When Zn4SeS3 (I-42m) is calculated with an estimate of the branch point (r2SCAN), the charge neutrality level (CNL) measured from the top of the valence band is 1.48 eV.